r²SCAN gives LiFe2Pt9 (P4/mmm) a volume of the unit cell (12 atoms) of 174.4 Å³. r²SCAN gives ZrGe2N4 (#122) a conventional cell volume of 329.3 Å³ and a number of formula units Z of 4. r2SCAN+rVV10 predicts that SnCl4 (#14) has a unit-cell volume (10 atoms) of 258.7 Å³. TM gives ZrAl2 (#191) a volume of the conventional unit cell (3 atoms) of 53.15 Å³ and a volume per atom of 17.72 Å³.